First-principles data

Formula, Space group, Method, Result
thallium tin iodide (Tl₂SnI₄), Cmmm, r2SCAN+rVV10, average atomic basin volume of thallium from Bader analysis 33.4 Å³; average atomic basin volume of tin from Bader analysis 25.9 Å³; average atomic basin volume of iodine from Bader analysis 50.4 Å³
UIr2Si2, I4/mmm, DFT (r2SCAN), average atomic basin volume of uranium from Bader analysis 19.4 Å³; average atomic basin volume of iridium from Bader analysis 20.1 Å³; average atomic basin volume of silicon from Bader analysis 11.5 Å³
ZrFeCoAl intermetallic, F4̄3m, DFT (r2SCAN), average atomic basin volume of zirconium from Bader analysis 13.1 Å³; average atomic basin volume of iron from Bader analysis 16.9 Å³; average atomic basin volume of cobalt from Bader analysis 17.1 Å³; average atomic basin volume of aluminum from Bader analysis 9.5 Å³
KFe(CO3)2, R-3, r2SCAN+U, average atomic basin volume of potassium from Bader analysis 19.2 Å³; average atomic basin volume of iron from Bader analysis 7.6 Å³; average atomic basin volume of carbon from Bader analysis 3.2 Å³; average atomic basin volume of oxygen from Bader analysis 14.7 Å³
C₁₆H₁₁ClO₂, P1̄, r2SCAN+rVV10, average atomic basin volume of carbon from Bader analysis 10.0 Å³; average atomic basin volume of hydrogen from Bader analysis 6.4 Å³; average atomic basin volume of oxygen from Bader analysis 15.2 Å³; average atomic basin volume of chlorine from Bader analysis 30.4 Å³
RbPa2Br11, I4/mcm, r2SCAN+rVV10, average atomic basin volume of rubidium from Bader analysis 30.2 Å³; average atomic basin volume of protactinium from Bader analysis 19.1 Å³; average atomic basin volume of bromine from Bader analysis 40.3 Å³
WNiPt, Imm2, DFT (r2SCAN), average atomic basin volume of tungsten from Bader analysis 13.4 Å³; average atomic basin volume of nickel from Bader analysis 11.0 Å³; average atomic basin volume of platinum from Bader analysis 16.9 Å³
Sn₃Sb₂Se, P2₁/c, r2SCAN+rVV10, average atomic basin volume of tin from Bader analysis 24.9 Å³; average atomic basin volume of antimony from Bader analysis 31.6 Å³; average atomic basin volume of selenium from Bader analysis 29.8 Å³
cubic BaF2, Fm-3m, DFT (r2SCAN), average atomic basin volume of barium from Bader analysis 24.2 Å³; average atomic basin volume of fluorine from Bader analysis 16.6 Å³
calcium manganese phosphide (CaMn₆P₄), P6̄m2, DFT (r2SCAN), average atomic basin volume of calcium from Bader analysis 12.0 Å³; average atomic basin volume of manganese from Bader analysis 11.6 Å³; average atomic basin volume of phosphorus from Bader analysis 19.8 Å³
C8H18Cl4Si2, P-1, r2SCAN+rVV10, average atomic basin volume of silicon from Bader analysis 8.6 Å³; average atomic basin volume of carbon from Bader analysis 9.6 Å³; average atomic basin volume of hydrogen from Bader analysis 7.1 Å³; average atomic basin volume of chlorine from Bader analysis 33.5 Å³
silver gold germanide (Ag₄Au₄Ge), I4/mmm, DFT (r2SCAN), average atomic basin volume of silver from Bader analysis 16.0 Å³; average atomic basin volume of gold from Bader analysis 19.1 Å³; average atomic basin volume of germanium from Bader analysis 16.5 Å³